We ran r2SCAN meta-GGA on CsCr5S8 (C2/m) and found that its rms vibrational amplitude of cesium along a single axis at T = 298 K is 0.129 Å, its rms vibrational amplitude of chromium along a single axis at T = 298 K is 0.075 Å and its rms vibrational amplitude of sulfur along a single axis at T = 298 K is 0.079 Å.
When hexagonal RuBe2 (#194) is calculated with r2SCAN meta-GGA, the rms vibrational amplitude of ruthenium along a single axis at T = 298 K is 0.057 Å and the rms vibrational amplitude of beryllium along a single axis at T = 298 K is 0.074 Å.
When orthorhombic BaTi4O9 (#59) is calculated with r2SCAN meta-GGA, the rms vibrational amplitude of barium along a single axis at T = 298 K is 0.123 Å, the rms vibrational amplitude of titanium along a single axis at T = 298 K is 0.067 Å and the rms vibrational amplitude of oxygen along a single axis at T = 298 K is 0.087 Å.
When monoclinic ErS2 (#14) is calculated with r2SCAN meta-GGA, the rms vibrational amplitude of erbium along a single axis at T = 298 K is 0.082 Å and the rms vibrational amplitude of sulfur along a single axis at T = 298 K is 0.084 Å.
We ran r2SCAN+rVV10 on spinel CaY2S4 and found that its rms vibrational amplitude of calcium along a single axis at T = 298 K is 0.114 Å, its rms vibrational amplitude of yttrium along a single axis at T = 298 K is 0.108 Å and its rms vibrational amplitude of sulfur along a single axis at T = 298 K is 0.110 Å.
We ran r2SCAN meta-GGA on hexagonal LaPdP (#194) and found that its rms vibrational amplitude of lanthanum along a single axis at T = 298 K is 0.082 Å, its rms vibrational amplitude of palladium along a single axis at T = 298 K is 0.090 Å and its rms vibrational amplitude of phosphorus along a single axis at T = 298 K is 0.090 Å.
We ran r2SCAN meta-GGA on cubic ZnMn2S4 (#227) and found that its rms vibrational amplitude of zinc along a single axis at T = 298 K is 0.104 Å, its rms vibrational amplitude of manganese along a single axis at T = 298 K is 0.094 Å and its rms vibrational amplitude of sulfur along a single axis at T = 298 K is 0.100 Å.
We ran r2SCAN+U on monoclinic NaFe3(SO4)2(OH)6 (#5) and found that its rms vibrational amplitude of sodium along a single axis at T = 298 K is 0.305 Å, its rms vibrational amplitude of iron along a single axis at T = 298 K is 0.083 Å, its rms vibrational amplitude of hydrogen along a single axis at T = 298 K is 0.158 Å, its rms vibrational amplitude of sulfur along a single axis at T = 298 K is 0.083 Å and its rms vibrational amplitude of oxygen along a single axis at T = 298 K is 0.105 Å.
When tetragonal AgIn3As2S2 (#115) is calculated with r2SCAN+rVV10, the rms vibrational amplitude of silver along a single axis at T = 298 K is 0.194 Å, the rms vibrational amplitude of indium along a single axis at T = 298 K is 0.116 Å, the rms vibrational amplitude of arsenic along a single axis at T = 298 K is 0.107 Å and the rms vibrational amplitude of sulfur along a single axis at T = 298 K is 0.127 Å.
We ran r2SCAN+rVV10 on double perovskite Cs2NaHoCl6 and found that its rms vibrational amplitude of cesium along a single axis at T = 298 K is 0.168 Å, its rms vibrational amplitude of sodium along a single axis at T = 298 K is 0.127 Å, its rms vibrational amplitude of holmium along a single axis at T = 298 K is 0.107 Å and its rms vibrational amplitude of chlorine along a single axis at T = 298 K is 0.179 Å.
When orthorhombic CsLiHgS2 (#67) is calculated with r2SCAN+rVV10, the rms vibrational amplitude of cesium along a single axis at T = 298 K is 0.162 Å, the rms vibrational amplitude of lithium along a single axis at T = 298 K is 0.152 Å, the rms vibrational amplitude of mercury along a single axis at T = 298 K is 0.137 Å and the rms vibrational amplitude of sulfur along a single axis at T = 298 K is 0.141 Å.
When monoclinic CuScS2 (#12) is calculated with r2SCAN meta-GGA, the rms vibrational amplitude of copper along a single axis at T = 298 K is 0.110 Å, the rms vibrational amplitude of scandium along a single axis at T = 298 K is 0.085 Å and the rms vibrational amplitude of sulfur along a single axis at T = 298 K is 0.082 Å.